Computed values

At the PET-MAD-S 1.6 (machine-learned potential) level, Ti6GaSn2 (space group P-62m) shows a lowest optical phonon at the zone centre (negative if imaginary) of 97.73 cm⁻¹.
At the PBEsol level, SrMgAgSn2 (space group I-4m2) (+3% uniaxial strain along [001], other dimensions held) shows a lowest optical phonon at the zone centre (negative if imaginary) of 43.00 cm⁻¹.
According to PBEsol, TiC (space group P-6m2) has a lowest optical phonon at the zone centre (negative if imaginary) of 238.8 cm⁻¹.
At the r2SCAN level, tetragonal GeS₂ (space group I4̄2d, no. 122) ((001)-plane biaxial strain: +3%, cell clamped out of plane) shows a lowest optical phonon at the zone centre (negative if imaginary) of 94.85 cm⁻¹.
According to PET-OMat-S (machine-learned potential), Ru2SiGe3 (space group P3m1) has a lowest optical phonon at the zone centre (negative if imaginary) of -32.73 cm⁻¹.
According to r²SCAN+D3(BJ), monoclinic BiInS₆Sb₂ (space group Cm, no. 8) has a lowest optical phonon at the zone centre (negative if imaginary) of 49.55 cm⁻¹.
According to SG4, In3GaSbAs3 (space group Amm2) (+3.6% biaxial strain in the (100) plane) has a lowest optical phonon at the zone centre (negative if imaginary) of 41.64 cm⁻¹.
At the AM05 level, cubic magnesium gallium selenide (MgGa₂Se₄) (space group Fd3̄m, no. 227) shows a lowest optical phonon at the zone centre (negative if imaginary) of 54.80 cm⁻¹.
At the HSE06+D3 level, trigonal Ba₂Cl₂S (space group P3̄m1, no. 164) shows a lowest optical phonon at the zone centre (negative if imaginary) of 62.70 cm⁻¹.
According to MACE-MPA-0 (machine-learned potential), MnCo (space group Pm-3m) (+3.6% biaxial strain in the (110) plane, other dimensions held) has a lowest optical phonon at the zone centre (negative if imaginary) of 191.5 cm⁻¹.
According to BLYP, hexagonal intermetallic AgCu (space group P6₃/mmc, no. 194) has a lowest optical phonon at the zone centre (negative if imaginary) of 70.09 cm⁻¹.
At the HSE06+D3 level, triclinic O₂S (space group P1, no. 1) (pressure: 1 GPa) shows a lowest optical phonon at the zone centre (negative if imaginary) of 56.48 cm⁻¹.
According to HSE06, monoclinic intermetallic Zn₃Al (space group C2/m, no. 12) has a lowest optical phonon at the zone centre (negative if imaginary) of 76.76 cm⁻¹.
At the HSE06 level, rhombohedral B₂Mo (pressure: 10 GPa) shows a lowest optical phonon at the zone centre (negative if imaginary) of 208.0 cm⁻¹.
At the PBEsol level, orthorhombic hafnium tantalum iridium oxide (Hf₂TaIrO₈) (space group Cmm2, no. 35) shows a lowest optical phonon at the zone centre (negative if imaginary) of 55.30 cm⁻¹.
According to PBEsol, tetragonal sodium barium arsenide (NaBaAs) (space group P4/nmm, no. 129) has a lowest optical phonon at the zone centre (negative if imaginary) of 62.73 cm⁻¹, a mean lattice thermal conductivity at 300 K of 1.910 W/(m K), a lattice thermal conductivity across the c axis at 300 K of 2.119 W/(m K) and a mean lattice thermal conductivity at 300 K with a single isotope of each element of 1.913 W/(m K).